At the r2SCAN+rVV10 level, Ag2HgSnTe2S2 [Fmm2, No. 42] shows a states at the Fermi level per eV per atom of its element (S 3p) of 0.003.